ordered Hf0.75Ti0.25O2 in I-42m, tetragonal, XPS O 1s signal | HSE | binding energy below the valence band edge: 526.50 eV